{"compound": "GaN(10-10) contacted by Mo3Ge", "method": "r²SCAN", "γ_int [J/m2]": 1.83}
{"compound": "IrVO5", "space_group": "C2/c", "method": "HSE06", "calculated Eg (direct) [eV]": 1.33}
{"compound": "BaCuGa3", "space_group": "I4mm", "method": "GGA-PBEsol", "ρ(300 K) [μΩ cm]": 22}
{"compound": "trigonal Hf3S2Se2Te2", "space_group": "P3m1", "system": "biaxially strained by -0.75% in the (0001) plane", "method": "r²SCAN", "density of electronic states g(E) within roughly 0.2 eV on either side of the Fermi level [states/eV per atom]": 0.177}
{"compound": "triclinic RbAlAs2O7", "space_group": "P-1", "system": "conduction-band electrons", "method": "HSE06 + SOC", "thermopower at 900 K for a doping level of 1e+18 cm⁻³ [μV/K]": -542, "thermopower at 900 K for a doping level of 1e+19 cm⁻³ [μV/K]": -346, "thermopower at 900 K for a doping level of 1e+20 cm⁻³ [μV/K]": -163}
{"compound": "orthorhombic ZnInGaO4", "space_group": "Cmcm", "system": "Mg_In", "method": "HSE06", "remark": "further charges may be stable", "(0/-1) level relative to the valence band maximum [eV]": 0.76, "(0/-1) level's depth below the conduction band minimum [eV]": 1.98}
{"compound": "GaSb0.1875As0.8125–Al0.25Ga0.75As0.5625Sb0.4375 heterointerface on GaAs(001)", "method": "HSE06 + SOC", "CBO (Al0.25Ga0.75As0.5625Sb0.4375 relative to GaSb0.1875As0.8125) [eV]": 0.309, "VBO (GaSb0.1875As0.8125 relative to Al0.25Ga0.75As0.5625Sb0.4375) [eV]": -0.172, "calculated band gap of GaSb0.1875As0.8125 [eV]": 0.989, "calculated band gap of Al0.25Ga0.75As0.5625Sb0.4375 [eV]": 1.13}
{"compound": "cubic TaCrMnGa", "space_group": "F-43m", "method": "r²SCAN", "mean Bader atomic volume of tantalum [Å^3]": 15.6, "mean Bader atomic volume of chromium [Å^3]": 12.0, "mean Bader atomic volume of manganese [Å^3]": 13.1, "mean Bader atomic volume of gallium [Å^3]": 14.2}
{"compound": "hexagonal Cr2AlB6", "space_group": "P6/mmm", "method": "r²SCAN", "mean Bader atomic volume of chromium [Å^3]": 8.5, "mean Bader atomic volume of aluminum [Å^3]": 3.7, "mean Bader atomic volume of boron [Å^3]": 8.4}
{"compound": "monoclinic Co3Pt7", "space_group": "C2/m", "method": "EAM (force field)", "softest optical mode frequency at q = 0 (negative if unstable) [1/cm]": 62.80}
{"compound": "tetragonal In2Te3", "space_group": "I4_1md", "method": "r2SCAN+rVV10", "remark": "without LO-TO splitting", "highest phonon wavenumber at q = 0 (without LO–TO splitting) [1/cm]": 205}
{"compound": "rhombohedral La2CCl", "space_group": "R-3m", "method": "r²SCAN", "incompressibility [GPa]": 68}
{"compound": "PbGeP2", "space_group": "I-42d", "method": "WC", "remark": "doubtful: it includes the strain energy of another functional's geometry", "E_f [eV atom⁻¹]": 0.1}
{"compound": "orthorhombic Eu2ZnP2", "space_group": "Cmc2_1", "method": "r²SCAN", "Im ε_inter at ħω = 3 eV": 9.4, "Im ε_inter at ħω = 5 eV": 10}
{"compound": "tetragonal SrYIn2", "space_group": "P4/mmm", "method": "r²SCAN", "density of states at the Fermi energy [per eV per atom]": 0.57}
{"compound": "cubic CdBi3N", "space_group": "Pm-3m", "method": "LDA (VWN)", "density of electronic states g(E) within roughly 0.2 eV on either side of the Fermi level [states/eV per atom]": 0.561}